| formula | space group | theory | result |
|---|---|---|---|
| Ti4ZrC2Se | P-6m2, No. 187 | PET-MAD-S 1.6 (machine-learned potential) | cell volume (8 atoms) 117.4 Å³ |
| Sc2S3 | R-3 | r2SCAN+D3(BJ) | unit cell volume (hexagonal axes, 30 atoms) 640.6 Å³ |
| InGa4As3Sb2 | R3m, No. 160 | OFR2 | volume of the unit cell (hexagonal axes) 778.4 Å³; number of formula units Z 3 |
| VMoC | Pca2_1, No. 29 | r2SCAN | unit cell volume (12 atoms) 139.0 Å³ |
| Ga3PAs2 | P3m1, No. 156 | PBEsol | cell volume (6 atoms) 130.6 Å³ |
| MoS4 | R-3 | r2SCAN | unit cell volume (hexagonal axes) 1096 Å³; number of atoms in the cell 45; volume per atom 24.36 Å³ |
| Ti4AlAg3 | I4/mmm, No. 139 | EAM (force field) | unit-cell volume (Z = 2) 283.5 Å³ |
| MgCd3 | Pm-3m, No. 221 | r2SCAN | cell volume 84.28 Å³; number of formula units Z 1; volume per atom 21.07 Å³ |
| Al2Ga3N4P | Imm2, No. 44 | r2SCAN+SOC | unit cell volume 250.5 Å³; number of atoms in the cell 20; volume per atom 12.52 Å³ |
| HfCu3Se4 | P-43m, No. 215 | r2SCAN | volume of the conventional unit cell (Z = 1) 184.5 Å³; volume per atom 23.06 Å³ |
| TaV5 | P2/m, No. 10 | PET-OMAD-S (machine-learned potential) | unit cell volume (Z = 1) 82.62 Å³; volume per atom 13.77 Å³ |
| NiCuTe | F-43m, No. 216 | optB86b-vdW | cell volume V (12 atoms) 200.1 Å³ |
| Ru8GeSi7 | R3, No. 146 | MACE-MPA-0 (machine-learned potential) | unit cell volume (hexagonal axes) 640.9 Å³; number of atoms in the cell 48 |
| CsCl-type ZrIr | - | r2SCAN | unit cell volume (2 atoms) 35.68 Å³ |
| SrIrIn3 | P2_1/m, No. 11 | r2SCAN | unit cell volume (10 atoms) 248.8 Å³ |
| Ca8AgPd3 | P422, No. 89 | r2SCAN | volume of the conventional unit cell 341.4 Å³; number of atoms in the cell 12 |